Simulation summary

- Mg3Pd (space group No. 185): r2SCAN L* 88, CIELAB a* (+ red, − green) 1, CIELAB yellow-blue coordinate b* 2, C* 2